monoclinic ordered Ge0.375Si0.625 (space group Cm) by DFT (PBEsol) => volume of the conventional unit cell (16 atoms) 335.1 Å³
tetragonal MgNi5Sn (space group P4/mmm) by PET-OMat-S (machine-learned potential) => volume of the conventional unit cell 95.86 Å³, number of atoms in the cell 7
rhombohedral Mg2Cd3S5 (space group R3m) by DFT (PBEsol) => volume of the conventional unit cell (hexagonal axes) 714.9 Å³, number of formula units Z 3
Ru3Cu7 (space group Cm) by DFT (PBEsol) => volume of the conventional unit cell 242.6 Å³, number of formula units Z 2
rhombohedral RbYIn2Cl6 (space group R3) by r2SCAN meta-GGA => volume of the conventional unit cell (hexagonal axes) 1025 Å³, number of formula units Z 3
orthorhombic ordered GaSb0.5As0.5 (space group Pmm2) by DFT (PBE) => volume of the conventional unit cell (12 atoms) 321.6 Å³
orthorhombic UAl4 (space group Imma) by r2SCAN meta-GGA => volume of the conventional unit cell (Z = 4) 380.2 Å³, volume per atom 19.01 Å³
tetragonal YCu2Si2 (space group I4/mmm) by r²SCAN+rVV10 => volume of the conventional unit cell (Z = 2) 154.5 Å³
tetragonal Pt11Bi16I6 (space group P4212) by r²SCAN+rVV10 => volume of the conventional unit cell (Z = 2) 1822 Å³
cubic Mg2AgCd (space group Fm-3m) by WC => volume of the conventional unit cell 304.3 Å³, number of formula units Z 4
orthorhombic Ba2Sr3Pd (space group Immm) by DFT (PBEsol) => volume of the conventional unit cell (12 atoms) 567.7 Å³, volume per atom 47.31 Å³
tetragonal Cs2CrCl2F4 (space group I4/mmm) by r²SCAN+U+rVV10 => volume of the conventional unit cell (18 atoms) 392.2 Å³, volume per atom 21.79 Å³
LaY2RhPd2Sn3 (space group Amm2) by DFT (PBEsol) => volume of the conventional unit cell (18 atoms) 388.4 Å³, volume per atom 21.58 Å³
hexagonal YRu3B2 (space group P6/mmm) by r2SCAN meta-GGA => volume of the conventional unit cell (Z = 1) 78.42 Å³
orthorhombic HfV2Co (space group Pmma) by r2SCAN meta-GGA => volume of the conventional unit cell 233.4 Å³, number of formula units Z 4, volume per atom 14.59 Å³
cubic ordered Sc0.25In0.75N (space group P-43m) by DFT (PBEsol) => volume of the conventional unit cell 121.4 Å³, number of atoms in the cell 8